Calculated properties

Crystal  Symmetry  System  Theory  Remark  Result
BaAg2GeSeS3  P1  electrons  HSE06+SOC  -  highest power factor over relaxation time (300 K) 4.3 ×10¹⁰ W/(m K² s); highest power factor over relaxation time (600 K) 13 ×10¹⁰ W/(m K² s); highest power factor over relaxation time (900 K) 24 ×10¹⁰ W/(m K² s)
trigonal HfGa2Ba3O8  P-3m1  electron carriers  HSE06+SOC  -  highest power factor over relaxation time (300 K) 2.6 ×10¹⁰ W/(m K² s); highest power factor over relaxation time (600 K) 7.2 ×10¹⁰ W/(m K² s); highest power factor over relaxation time (900 K) 12 ×10¹⁰ W/(m K² s)
rhombohedral SnInSbSe  R3m  p-type conduction  HSE06+SOC  -  highest power factor over relaxation time (300 K) 4.7 ×10¹⁰ W/(m K² s); highest power factor over relaxation time (600 K) 14 ×10¹⁰ W/(m K² s); highest power factor over relaxation time (900 K) 26 ×10¹⁰ W/(m K² s)
trigonal Nb3TeCl7  P-3m1  p-type conduction  HSE06+SOC  The holes are so heavy that they may hop rather than move in bands, which the calculation assumes  highest power factor over relaxation time (300 K) 4.9 ×10¹⁰ W/(m K² s); highest power factor over relaxation time (600 K) 4.4 ×10¹⁰ W/(m K² s); highest power factor over relaxation time (900 K) 3.8 ×10¹⁰ W/(m K² s)
TiSn7O16  Immm  electrons  r²SCAN+SOC  -  highest power factor over relaxation time (with a coefficient of at least 100 microvolt per K, 300 K) 2.1 ×10¹⁰ W/(m K² s); highest power factor over relaxation time (with a coefficient of at least 100 microvolt per K, 600 K) 6.7 ×10¹⁰ W/(m K² s)
monoclinic Ta2Mg3O8  C2/c  electron carriers  HSE06+SOC  The electrons are so heavy that they may hop rather than move in bands, which the calculation assumes  highest power factor over relaxation time (300 K) 8.4 ×10¹⁰ W/(m K² s); highest power factor over relaxation time (600 K) 9.6 ×10¹⁰ W/(m K² s); highest power factor over relaxation time (900 K) 9.4 ×10¹⁰ W/(m K² s)
monoclinic P2Te2O9  Cc  p-type conduction  HSE06+SOC  -  highest power factor over relaxation time (300 K) 8.8 ×10¹⁰ W/(m K² s); highest power factor over relaxation time (600 K) 11 ×10¹⁰ W/(m K² s); highest power factor over relaxation time (900 K) 11 ×10¹⁰ W/(m K² s)
orthorhombic ordered Hg0.5Zn0.5Te  Pmn21  electron carriers  HSE06+SOC  -  highest power factor over relaxation time (with a coefficient of at least 100 microvolt per K, 900 K) 5.1 ×10¹⁰ W/(m K² s)
triclinic BaInBF6  P1  electron carriers  r²SCAN+SOC  -  highest power factor over relaxation time (300 K) 3.8 ×10¹⁰ W/(m K² s); highest power factor over relaxation time (600 K) 12 ×10¹⁰ W/(m K² s); highest power factor over relaxation time (900 K) 21 ×10¹⁰ W/(m K² s)
rhombohedral Mg2BaLi2Si2  R-3m  electron carriers  r²SCAN+SOC  The undoped crystal's own electrons and holes change the coefficient by 10 μV/K or more up to 10²⁰ per cm³ at 300 K, up to 10²⁰ at 600 K and up to 10²⁰ at 900 K, and the second set's often at heavier doping and lower temperature too. Those values hang on the overlap, and on giving electrons and holes the same relaxation time. r2SCAN can close a real gap. HSE06 gives these bands no gap  highest power factor over relaxation time (300 K) 7.2 ×10¹⁰ W/(m K² s); highest power factor over relaxation time (600 K) 20 ×10¹⁰ W/(m K² s); highest power factor over relaxation time (900 K) 36 ×10¹⁰ W/(m K² s)
Ag2PbO2  C2/c  electrons  r²SCAN+SOC  -  highest power factor over relaxation time (with a coefficient of at least 100 microvolt per K, 600 K) 8.5 ×10¹⁰ W/(m K² s); highest power factor over relaxation time (with a coefficient of at least 100 microvolt per K, 900 K) 23 ×10¹⁰ W/(m K² s)
CaMgP2Se6  R3  holes  HSE06+SOC  -  highest power factor over relaxation time (300 K) 12 ×10¹⁰ W/(m K² s); highest power factor over relaxation time (600 K) 17 ×10¹⁰ W/(m K² s); highest power factor over relaxation time (900 K) 22 ×10¹⁰ W/(m K² s)
cubic AgSbO3  Fd-3m  p-type conduction  r²SCAN+SOC  The undoped crystal's own electrons and holes change the coefficient by 10 μV/K or more up to 10¹⁸ per cm³ at 600 K and up to 10¹⁹ at 900 K, and the second set's often at heavier doping and lower temperature too. Those values, of which some even have their sign reversed, hang on the gap, and on giving electrons and holes the same relaxation time. r2SCAN usually makes a gap too narrow. HSE06 gives these bands a gap of 2.00 eV; The holes are so heavy that they may hop rather than move in bands, which the calculation assumes  highest power factor over relaxation time (300 K) 16 ×10¹⁰ W/(m K² s); highest power factor over relaxation time (600 K) 23 ×10¹⁰ W/(m K² s); highest power factor over relaxation time (900 K) 24 ×10¹⁰ W/(m K² s)
rhombohedral ordered Sr0.5Ca0.5Te  R-3m  p-type conduction  r²SCAN+SOC  -  highest power factor over relaxation time (300 K) 5.2 ×10¹⁰ W/(m K² s); highest power factor over relaxation time (600 K) 14 ×10¹⁰ W/(m K² s); highest power factor over relaxation time (900 K) 24 ×10¹⁰ W/(m K² s)
monoclinic AuLa3O6  P2/m  electron carriers  r²SCAN+SOC  -  highest power factor over relaxation time (300 K) 6.9 ×10¹⁰ W/(m K² s); highest power factor over relaxation time (600 K) 16 ×10¹⁰ W/(m K² s); highest power factor over relaxation time (900 K) 24 ×10¹⁰ W/(m K² s)
monoclinic IrP2  P21/c  p-type conduction  HSE06+SOC  -  highest power factor over relaxation time (300 K) 18 ×10¹⁰ W/(m K² s); highest power factor over relaxation time (600 K) 50 ×10¹⁰ W/(m K² s); highest power factor over relaxation time (900 K) 81 ×10¹⁰ W/(m K² s)